First-principles data

r2SCAN predicts that Ca5P3H (space group P63/mcm) has a crystallographic density Dx of 2.53 g/cm^3.

r2SCAN+U+rVV10 shifted to the HSE06 gap gives C4H8K2N4NiO10 (space group P21/c) a direct optical absorption onset E_onset at 1 μm⁻¹ of 4.34 eV, a calculated onset energy in excess of the band gap Eg of 0.42 eV, a direct optical absorption onset E_onset at 10 μm⁻¹ of 4.71 eV, a direct contribution to the absorption coefficient at 589 nm of 0.00 per μm and an ideal solar cell efficiency for a 0.5 μm thick absorber with direct absorption only of 0.0 %.

r2SCAN predicts that Cs3AgAuCl2Br3 (space group I4mm) has a crystallographic density Dx of 4.498 g/cm^3, a mean nearest-neighbour distance of 3.029 angstrom, an a of 5.118 angstrom, a c-axis length of 28.59 angstrom, an average distance d_avg from Ag to the 5 nearest atoms of 2.697 angstrom and an average distance d_avg from Au to the 5 nearest atoms of 2.748 angstrom.

r2SCAN predicts that EuMgCdP2 (space group P3m1) has an average volume per atom of 22.7 A^3/atom.

r2SCAN predicts that a BiGaAl2O6(100) slab (space group C2/c) (AlO2-terminated, with O beneath, from the bulk band edges) has a surface ionisation energy of 6.91 eV.

r2SCAN gives α-Ce2S3 (space group Pnma) (at 300 K) an intragranular κ_lat along the a axis (grain size 100 nm) of 1.5 W/m-K, a single-grain lattice thermal conductivity κl (b axis, 100 nm grain) of 2.7 W/m-K and a single-grain lattice thermal conductivity κl (c axis, 100 nm grain) of 1.3 W/m-K.

optB88-vdW predicts that gadolinium hexaboride (space group Pm-3m) has a bulk elastic modulus of 169 GPa. Experimentally, GdB6 (Pm-3m) has a bulk modulus of 190 GPa (single crystal, 298 K, X-ray compression).

r2SCAN gives U2PN2 (space group P-3m1) a mean Bader charge on uranium atoms of 2.17 e, a mean Bader charge on phosphorus atoms of -1.33 e and a mean Bader charge on nitrogen atoms of -1.50 e.

r2SCAN gives Zn4TeSe2S (space group I-42m) (remark: without LO-TO splitting) a top zone-centre optical mode of 291 cm⁻¹.

r2SCAN gives Zr3AuN (space group Pm-3m) a mean Bader charge on zirconium atoms of 1.51 e, a mean Bader charge on gold atoms of -2.43 e and a mean Bader charge on nitrogen atoms of -2.09 e.

r2SCAN predicts that AgPbSbS3 (space group P21/c) has an E_hull of 6 meV/atom, an atomization energy per atom of 3.24 eV atom⁻¹, a crystallographic density Dx of 5.96 g/cm^3 and a formation enthalpy with spin-orbit coupling of -0.348 eV atom⁻¹. As measured, it has a density of 6.2 g/cm³ (freieslebenite, monoclinic).

r2SCAN predicts that RbYbSe2 (space group P63/mmc) (on the lattice of KYbSe2) has a bulk elastic modulus of 53 GPa.

r2SCAN predicts that Ag2GaS3 (space group Cc) (at 300 K) has a cutoff frequency for 50% of the phonon heat transport in 100 nm grains of 29 cm⁻¹ and a cutoff frequency for 90% of the phonon heat transport in 100 nm grains of 87 cm⁻¹.

r2SCAN predicts that thallium dihydrogen arsenate (space group I-42d) has a size of the O NMR quadrupolar coupling CQ of 7.73 MHz and a highest ν_NQR(O) of 2.22 MHz.

r2SCAN predicts that Sc6Ru5Cu (space group Immm) has a shortest Sc–Ru bond length of 2.74 angstrom and a shortest Sc–Cu bond length of 2.80 angstrom.

r2SCAN gives Th2O(PO4)2 (space group Cmce) a vibrational Helmholtz free energy at 50 K of 81 meV/atom, a vibrational Helmholtz free energy at 100 K of 79 meV/atom, a vibrational Helmholtz free energy at 200 K of 68 meV/atom, a vibrational Helmholtz free energy at 298 K of 51 meV/atom, a vibrational Helmholtz free energy at 600 K of -36 meV/atom and a vibrational Helmholtz free energy at 1000 K of -204 meV/atom.

HSE06 gives W5Co (space group Cmmm) (-0.75% uniaxial strain along [100]) a calculated VBM–CBM gap of 0.00 eV.

r2SCAN predicts that V4SiSb2 (space group I4/mcm) has a V 3d partial density of states at the Fermi level per eV per V atom of 0.86, a Si 3p partial density of states at the Fermi level per eV per Si atom of 0.098, a Sb 5s partial density of states at the Fermi level per eV per Sb atom of 0.024 and a Sb 5p partial density of states at the Fermi level per eV per Sb atom of 0.24.

r2SCAN predicts that Mg4Au2Ge (space group R-3m) has an unscreened free-electron (Drude) plasma energy of 5.55 eV, a lowest bare plasma energy over all polarisations of 5.27 eV, a ħω of the lowest plasmon of 11.27 eV, a Q_LSP (−ε′/ε″) at 633 nm of 0.44, a percentage of solar radiation absorbed by an opaque slab of 27 % and a VLT (10 nm film) of 16 %.

r2SCAN gives Y5ZrIn6 (space group C2/m) an Y 4d partial density of states at the Fermi level per eV per Y atom of 0.69, a Zr 4d partial density of states at the Fermi level per eV per Zr atom of 0.85, an In 5s partial density of states at the Fermi level per eV per In atom of 0.036 and an In 5p partial density of states at the Fermi level per eV per In atom of 0.23.

r2SCAN+rVV10 gives monolayer Sb2Te3 on a Mo(100) electrode (remark: the sheet didn't stay whole) an unrelaxed work of adhesion of 3.96 J/m², an interfacial separation d_int of 1.88 angstrom, a WF of the contact of 3.96 eV and a vacuum level change (sheet-covered minus bare surface) of 0.453 eV.

r2SCAN gives NiTi3S6 (space group R-3) an elastic stiffness constant C11 of 160 GPa, an elastic stiffness constant C12 of 30.4 GPa, an elastic stiffness constant C13 of 28.5 GPa, an elastic stiffness constant C33 of 118 GPa, an elastic stiffness constant C44 of 41.7 GPa and an elastic stiffness constant C14 of -1.2 GPa.

r2SCAN+U gives Cs2Pu2Cl7 (space group Cmmm) a Pu 6d partial density of states at the Fermi level per eV per Pu atom of 0.043, a Pu 5f partial density of states at the Fermi level per eV per Pu atom of 4.00 and a Cl 3p partial density of states at the Fermi level per eV per Cl atom of 0.025.

r2SCAN predicts that Zr12AgIn3 (space group P4/mmm) has an average volume per atom of 22.0 A^3/atom.

PBEsol predicts that TiIr3 (space group Pm-3m) (on the lattice of TiNi3) has a lowest optical phonon frequency at Γ (imaginary shown as negative) of 208.8 cm⁻¹, an electron-phonon coupling parameter of 0.256 and a 300 K electron mean free path of 18.39 nm.

r2SCAN predicts that Fe2SbSe3 (space group Pm) has an average volume per atom of 20.3 A^3/atom.

r2SCAN predicts that Cu2CdGeTe2S2 (space group C2) has a number of 3d electrons per copper atom in filled states of 9.8, an occupied Cu 3d band centre relative to the VBM of -2.11 eV, a number of 4d electrons per cadmium atom in filled states of 10, an occupied Cd 4d band centre relative to the VBM of -9.09 eV, a number of 4s electrons per germanium atom in filled states of 1.4 and an occupied Ge 4s band centre relative to the VBM of -10.03 eV.

r2SCAN gives Er2Ni3Si5 (space group Ibam) a 450 nm reflectance of 48 %, a 550 nm reflectance of 48 %, a 633 nm reflectance of 48 % and a 650 nm reflectance of 49 %.

r2SCAN predicts that NaAg2AsO4 (space group I-42m) has a mh (∥ ab) of 3.8 m₀ and an effective hole mass along the crystallographic c axis of 25 m₀.

TASK gives Hg3AsI3 (space group Pm) a calculated minimum vertical band gap of 0.853 eV.

r2SCAN gives a ThCr2Si2-type TbIr2Si2(101) slab (Si-terminated, with Ir beneath) a surface relaxation Δz of the outer Si atoms (relative to the slab center, outward positive) of 0.22 angstrom.

r2SCAN+U predicts that Rb2FeCrF6 (space group I4/mmm) has a number of 2p electrons per fluorine atom in filled states of 5.7 and an occupied F 2p band centre relative to the VBM of -5.67 eV.